orthorhombic NbMo14Al [Cmmm]
functional: r²SCAN
interband ε2 (3 eV): 27
interband ε2 (5 eV): 17

cubic Mg6Bi2N [Fm-3m]
functional: r²SCAN
energy of formation: -0.4 eV/atom

hexagonal NbTaGa [P63/mmc]
functional: r2SCAN+rVV10
density of states within about 0.4 eV of the Fermi level: 0.684 states/eV per atom

Ba6IrPt2 [R-3], Ca substituting for Ba, 1 in 24
functional: r²SCAN
substitution energy: 0.1 eV

tetragonal LiMgNiMoO4 [I-4m2]
functional: r2SCAN+U
bulk modulus: 168 GPa

SnO2(101) with a Ba3As2O8(0001) overlayer, fit 2
functional: r2SCAN+rVV10
work of separation: 0.477 J/m²
shortest distance across: 2.92 Å
interface dipole: -0.957 eV

MgZn7O8 [R3m], Co substituting for Zn (site 4 of 7), 1 in 21
functional: PBEsol+DMFT
largest lasting moment of a d shell in the paramagnet: 2.861 μB
largest instantaneous moment of a d shell: 2.885 μB

orthorhombic Tl5Nb2S4Cl9 [Immm]
functional: r2SCAN+rVV10
distance to the next valence band: 0.93 eV

triclinic C18H14F4I2N2S2 [P-1]
functional: r2SCAN+rVV10
mean Bader basin volume (C): 9.8 Å³
mean Bader basin volume (H): 6.9 Å³
mean Bader basin volume (N): 13.8 Å³
mean Bader basin volume (S): 25.6 Å³
mean Bader basin volume (I): 44.2 Å³
mean Bader basin volume (F): 15.7 Å³

rhombohedral PdPt3S8 [R-3m]
functional: r2SCAN and r2SCAN+rVV10
highest polar longitudinal frequency: 333 cm-1

Ag2CdI4 [I-42m]
functional: r2SCAN+rVV10 and r2SCAN
remark: signs depend on the cell's orientation
piezoelectric strain coefficient (d14): -25.7 pC/N
piezoelectric strain coefficient (d36): -34.2 pC/N

Ag(001) on a Fe2P-structured Pd2Si(0001) substrate
functional: r2SCAN+rVV10
work of separation: 2.31 J/m²
work of adhesion (at most twice the metal's surface energy): 2.31 J/m²
contact angle: 38 degrees
spacing: 1.87 Å

monoclinic VPd8In2 [C2/m]
functional: r²SCAN
quadrupole coupling size (In): 83.4 MHz
highest NQR line (In): 13.7 MHz

Ba4PtO6 [R-3c], (01-12) surface, ending in half a plane of Ba over O, from the bulk band edges
functional: HSE06
remark: The ionisation energy lies outside the usual range, so it may be wrong
surface electron affinity: -1.3 eV

rhombohedral PuTa6Cl18 [R-3]
functional: r2SCAN+U
sizes of spin moments (with spin-orbit coupling, Pu): 4.57 μB
net spin moment (with spin-orbit coupling): 5.85 μB per formula unit

FeSn(PO4)2 [P21/m], at 600 K
functional: r2SCAN+U
frequency below which heat is carried in 100 nm grains (50%): 63 cm-1
frequency below which heat is carried in 100 nm grains (90%): 183 cm-1